DFT-HSE06 predicts that a (110)-oriented surface of Ag2Al2SeS3 (C2) (Ag termination above S and Ag, from the bulk band edges) has a surface ionization energy of 6.39 eV.
DFT-HSE06 predicts that a (010)-oriented surface of Ra2PdO3 (Immm) (8.2 Å slab) (remark: doubtful: this k-mesh is coarse for a metal) has a surface ionization energy of 3.60 eV.
DFT-r2SCAN predicts that a (01-12)-oriented surface of BaCa6O(PO4)4 (R-3m) (BaO termination above 2 O, from the bulk band edges) has a surface ionization energy of 4.70 eV.
DFT-r2SCAN predicts that a (11-24)-oriented surface of BaAuSb (P63/mmc) has a surface ionization energy of 3.51 eV.
DFT-r2SCAN predicts that a (20-21)-oriented surface of LuCuS2 (P3m1) (S termination above Cu, from the bulk band edges) has a surface ionization energy of 5.49 eV.
DFT-HSE06 predicts that the (011) surface of ScAsO4 (Cmcm) (ending in 4 O over As, from the bulk band edges) has a surface ionization energy of 9.24 eV.
HLE16 predicts that a (001)-oriented surface of KLiO (Cmce) (9.6 Å slab) has a surface ionization energy of 4.62 eV.
DFT-HSE06 predicts that a (110)-oriented surface of olivine-type NaYGeO4 (2 O termination above GeO2, from the bulk band edges) has a surface ionization energy of 7.66 eV.
DFT-r2SCAN predicts that a (110)-oriented surface of MgSn2Sb2 (Cmc21) (9.1 Å slab) has a surface ionization energy of 4.22 eV.
DFT-HSE06 gives a (10-10)-oriented surface of 8H-ZnS (Zn2S2 termination above Zn3S3, from the bulk band edges) a surface ionization energy of 7.01 eV. When ZnS (phase not stated) is measured, the surface ionisation energy is 7.5 eV (photothreshold).
DFT-r2SCAN predicts that a neutral vacancy on the Po sublattice in a sheet of RhPoBr (36-atom simulation cell) (remark: doubtful) has an ionization potential of 5.00 eV.
DFT-HSE06 predicts that the (100) surface of LaSiAs3 (Pna21) (ending in 2 As over Si, from the bulk band edges) has a surface ionization energy of 4.64 eV.
DFT-r2SCAN gives a (100)-oriented surface of PbZrO3 (Amm2) (ZrO2 termination above PbO, from the bulk band edges) a surface ionization energy of 4.82 eV.
r2SCAN+rVV10 gives a (116)-oriented surface of AgIn2SbTe2 (I-4m2) (AgIn2SbTe2 termination above AgIn2SbTe2, from the bulk band edges) a surface ionization energy of 4.92 eV.
r2SCAN+rVV10 predicts that the (10-11) surface of Na2Hf(OH)6 (R-3) (ending in H over O and Na, from the bulk band edges) has a surface ionization energy of 5.35 eV.
HSE03 predicts that a (101)-oriented surface of Rb2VF2Br4 (I4/mmm) (11.6 Å slab) has a surface ionization energy of 6.88 eV.